Calculated properties

* O45.45Hf18.18Si18.18N18.18 glass, Zr-on-Hf substitution, mean of the individual site values: HSE06 (remark: this method failed its lab check in oxides; a learned potential made the glass; the carrier often lies away from the defect) (0/+) charge transition level above the VBM 0.73 eV, (0/+) charge transition level below the CBM 3.65 eV